DFT results

Pt0.952Hf0.048Se2 (space group P-3m1), random solid solution by r2SCAN+rVV10 → formation energy -0.5 eV per atom
C12H18Dy2N2NiO20 (space group P-1) by r2SCAN+U+rVV10 → formation energy -1.2 eV per atom